trigonal Al3P2As [P3m1] by PET-OMAD-S (machine-learned potential) => unit cell volume 127.4 Å³, number of formula units Z 1